{"compound": "6H-SiC(0001)–YIn₃ interface", "method": "r2SCAN with HSE06 band edges", "remark": "this method failed its lab check", "barrier height Φ_Bn [eV]": 0.94, "barrier height Φ_Bp [eV]": 1.97}
{"compound": "O interstitial at the B-type CoSi₂(111)/Si(111) interface", "system": "1.95×10¹⁴ per cm²", "method": "DFT-HSE06", "remark": "an idealized interface; the same calculation in r2SCAN failed its lab check", "electron Schottky barrier height [eV]": 0.64, "hole Schottky barrier height [eV]": 0.52}
{"compound": "Im-3m Fe(100) on I4/mcm SrS2(112)", "method": "r2SCAN+rVV10 with HSE06 band edges", "remark": "this method failed a lab check: a barrier's change between two metals on one substrate", "barrier height Φ_Bn [eV]": 0.89, "barrier height Φ_Bp [eV]": 1.49}
{"compound": "Ga₂AsSb(001)–RuAl interface", "method": "r2SCAN with HSE06 band edges", "remark": "this method failed a lab check: a barrier's change between two contacts on one III–V crystal; this method failed a lab check: a barrier's change between two nitrides or other such compounds on Si or Ge", "barrier height Φ_Bn [eV]": 0.23, "barrier height Φ_Bp [eV]": 0.18}
{"compound": "hexagonal Ti(0001) contact on cubic BAs(111)A, lattice match 2", "method": "r2SCAN+rVV10 with HSE06 band edges", "remark": "this method failed a lab check: a barrier's change between two metals on one substrate", "barrier height Φ_Bn [eV]": 0.979, "barrier height Φ_Bp [eV]": 0.775}
{"compound": "monolayer MoS2 on NbN(100)", "method": "r2SCAN+rVV10 with HSE06 band edges", "remark": "this method failed a lab check: a barrier's change between two contacts, against spectra", "barrier height Φ_Bn [eV]": 0.268, "barrier height Φ_Bp [eV]": 1.81}
{"compound": "Pm-3m ScRh3(100) on P21/c NdSe2(100)", "method": "r2SCAN+rVV10 with HSE06 band edges", "remark": "this method failed a lab check: a barrier's change between two metals on one substrate; 4f levels left out", "barrier height Φ_Bn [eV]": -0.102, "barrier height Φ_Bp [eV]": 0.546}
{"compound": "R-3c Ti2O3(11-20) on P3121 Te(10-10)", "method": "r2SCAN+rVV10 with HSE06 band edges", "remark": "this method failed a lab check: a barrier's change between two metals on one substrate", "barrier height Φ_Bn [eV]": 0.26, "barrier height Φ_Bp [eV]": 0.16}
{"compound": "cubic ThTe(111) contact on rhombohedral Al₂O₃(0001)", "method": "r2SCAN+rVV10 with HSE06 band edges", "remark": "this method failed a lab check: a barrier's change between two metals on one substrate", "barrier height Φ_Bn [eV]": 3.23, "barrier height Φ_Bp [eV]": 4.97}
{"compound": "cubic Pt(110) contact on orthorhombic PbBr₂(001), lattice match 2", "method": "r2SCAN+rVV10 with HSE06 band edges", "remark": "this method failed a lab check: a barrier's change between two metals on one substrate", "barrier height Φ_Bn [eV]": 1.51, "barrier height Φ_Bp [eV]": 2.00}
{"compound": "hexagonal PdTe(10-10) contact on tetragonal BaHfN₂(001)", "method": "r2SCAN+rVV10 with HSE06 band edges", "remark": "this method failed a lab check: a barrier's change between two metals on one substrate", "barrier height Φ_Bn [eV]": 1.74, "barrier height Φ_Bp [eV]": 0.40}
{"compound": "orthorhombic TiSi(001) contact on orthorhombic Cu₃AsS₄(010)", "method": "r2SCAN+rVV10 with HSE06 band edges", "remark": "this method failed a lab check: a barrier's change between two metals on one substrate", "barrier height Φ_Bn [eV]": 0.47, "barrier height Φ_Bp [eV]": 0.50}